Calculated properties

Task: estimate the DFT-HSE06 result for Ga₂₃ReB₈N₃₂ [P1, no. 1].
Answer: unit cell volume (64 atoms) 667.5 Å³ and volume per atom 10.43 Å³